Q: What does r2SCAN with hybrid band edges give for a Zr0.9Si0.1O1.71N0.19 gate dielectric on 1L-WS2 (remark: a learned potential made the glass; this method failed its lab check)?
A: The conduction band offset (Zr0.9Si0.1O1.71N0.19 relative to WS2) is 1.427 eV and the valence band offset (hole barrier) is 1.63 eV.

Task: estimate the r²SCAN result for Ag3Au2Sn [C2, #5].
Answer: avg. distance from Au to its 12 NNs 2.957 Å and avg. distance from Ag to its 12 NNs 2.956 Å

Q: What does r²SCAN give for TiW [P21/m, #11]?
A: The N_3d(E_F) of Ti in states/(eV·Ti atom) is 1.48 and the N_5d(E_F) of W in states/(eV·W atom) is 0.81.

Q: What does r2SCAN+rVV10 give for C8H7N3O3 [Cc, #9]?
A: The effective hole mass along the crystallographic c axis is 1.6 m_e, the hole eff. mass (b direction) is 5.7 m_e and the hole effective mass along a* is 44 m_e.